{"formula": "monoclinic LiBe(SO₄)F", "sg": "Cc", "xc": "r2SCAN", "cell volume per atom [Å³ per atom]": 11.6}
{"formula": "monoclinic Ag₃Au₂In₅Se₁₀ (silver gold indium selenide)", "sg": "C2", "xc": "HSE06", "theoretical band gap [eV]": 1.01}
{"formula": "monoclinic GeH₂·NH₃·H₂O", "sg": "P2₁", "xc": "r²SCAN+rVV10", "cell volume per atom [Å³ per atom]": 9.6}
{"formula": "antifluorite Mg₂Sn", "sg": "Fm3̄m", "xc": "PBEsol", "lowest optical phonon frequency at Γ (imaginary shown as negative) [1/cm]": 190.5}